Computed values

Y₆MnAs₂ [P31m, trigonal], phosphorus-for-arsenic substitution (PAs), sublattice concentration 1/6; HSE06 (remark: doubtful: it includes the strain energy of another functional's geometry); substitution energy E_sub 0.19 eV
MgGeF4 [C2]; HSE06; calculated Eg (direct) 5.67 eV; calculated E_gap with SO coupling 5.67 eV